r2SCAN meta-GGA gives LiCa2AgBr6 (R3, No. 146) ([1-100] axis strained by +4.5%, remaining dimensions unchanged) a lowest optical phonon frequency at Γ (imaginary shown as negative) of 36.77 cm-1.